Calculated properties

Q: What does r2SCAN give for Ti₂MoAl₃ [Cmmm, orthorhombic]?
A: The energy above the convex hull is 35 meV/atom, the energy of cohesion is 4.68 eV atom⁻¹, the Fermi-level density of states is 0.57 per eV per atom, the Sommerfeld constant without mass enhancement is 8.10 mJ/(mol K²) and the density ρ is 4.83 g/cm³.

Q: What does r2SCAN+rVV10 give for a-Al₂₀.₇Y₉.₂Si₈.₄O₆₁.₇ (remark: a learned potential made the glass)?
A: The vibrational entropy at 300 K is 1.84 k_B per atom and the ZPE is 87.4 meV/atom.

Q: What does r2SCAN give for VNi₆Ge [P4/mmm, tetragonal]?
A: The energy above the convex hull is 12 meV/atom, the energy of cohesion is 4.78 eV atom⁻¹, the Fermi-level density of states is 0.65 per eV per atom, the Sommerfeld constant without mass enhancement is 12.16 mJ/(mol K²) and the density ρ is 9.02 g/cm³.

Task: estimate the r2SCAN+rVV10 result for BaIn2P2 [P21/m].
Answer: CV at 50 K 46.0 J/(mol K), CV at 100 K 81.5 J/(mol K), CV at 200 K 109.5 J/(mol K), CV at 298 K 117.0 J/(mol K), CV at 600 K 123.0 J/(mol K) and CV at 1000 K 124.0 J/(mol K)

Q: What does r2SCAN, harmonic give for Mn3As [Cmcm]?
A: The upper edge divided by lower edge of the lowest-frequency gap in the r2SCAN phonon spectrum (set to 1 without a gap) is 1, the r2SCAN-calculated energy of zero-point motion is 30.1 meV/atom and the r2SCAN vibrational entropy at 298 K is 134.0 J/(mol K).

Q: What does r2SCAN give for SrAg₂SnF₈ [P2/m, monoclinic]?
A: The vibrational contribution to the entropy at 50 K is 53 J/(mol K), the vibrational contribution to the entropy at 100 K is 136 J/(mol K), the vibrational contribution to the entropy at 200 K is 272 J/(mol K), the vibrational contribution to the entropy at 298 K is 372 J/(mol K), the vibrational contribution to the entropy at 600 K is 568 J/(mol K) and the vibrational contribution to the entropy at 1000 K is 718 J/(mol K).

Task: estimate the r2SCAN+rVV10, harmonic, at constant volume result for BaPd₂Zn₂ [I4/mmm, tetragonal].
Answer: lattice specific heat at 298 K in the harmonic approximation (r2SCAN) 121.0 J/(mol K)

Q: What does r2SCAN give for CaSi₂ [P4₃32, cubic]?
A: The energy above the convex hull is 51 meV/atom, the energy of cohesion is 4.19 eV atom⁻¹, the Fermi-level density of states is 0.26 per eV per atom, the Sommerfeld constant without mass enhancement is 1.83 mJ/(mol K²) and the density ρ is 2.49 g/cm³.
Experimentally, CaSi2 (R-3m) has a density of 2.5 g/cm³ (298 K).

Task: estimate the r2SCAN result for Ba6MgAg5 [Cmmm].
Answer: energy above the convex hull 55 meV/atom, energy of cohesion 2.54 eV atom⁻¹, Fermi-level density of states 1.03 per eV per atom, Sommerfeld constant without mass enhancement 29.0 mJ/(mol K²) and density ρ 5.46 g/cm³

Task: estimate the r2SCAN result for amorphous titanium-tantalum-nickel alloy (59 at.% Ti, 33 at.% Ta and 8 at.% Ni) (remark: a learned potential made the glass; some cells are partly ordered).
Answer: vibrational entropy at 300 K 4.21 k_B per atom and ZPE 30.2 meV/atom

Task: estimate the PBEsol+DMFT result for Sc₅CoGa₄ [P4/mmm, tetragonal] (under biaxial strain of -3% in the (001) plane, other dimensions fixed).
Answer: Sommerfeld coefficient 16.45 mJ/(mol K²)

Task: estimate the r2SCAN result for Na₃Pd₃RhO₈ [C2/m, monoclinic].
Answer: energy above the convex hull 87 meV/atom, energy of cohesion 3.90 eV atom⁻¹, Fermi-level density of states 0.16 per eV per atom, Sommerfeld constant without mass enhancement 5.7 mJ/(mol K²) and density ρ 5.68 g/cm³

Task: estimate the r2SCAN result for Co₃InSn₂ [P6/mmm, hexagonal].
Answer: energy above the convex hull 34 meV/atom, energy of cohesion 3.82 eV atom⁻¹, Fermi-level density of states 0.31 per eV per atom, Sommerfeld constant without mass enhancement 4.38 mJ/(mol K²), density ρ 8.53 g/cm³ and energy of formation including the spin-orbit interaction 0.031 eV atom⁻¹

Task: estimate the PBEsol+DMFT result for B2 NiAl [Pm-3m] (+4.5% shear strain between [001] and [110]).
Answer: Sommerfeld coefficient 1.998 mJ/(mol K²)

Q: What does PBEsol+DMFT give for an ultrathin sheet of Zr₃VTe₈ [R-3m, rhombohedral] (2 monolayers)?
A: The Sommerfeld coefficient is 57.67 mJ/(mol K²).

Task: estimate the PBEsol+DMFT result for Nb₁₂SeS₃ [Fm-3, cubic].
Answer: Sommerfeld coefficient 29.36 mJ/(mol K²)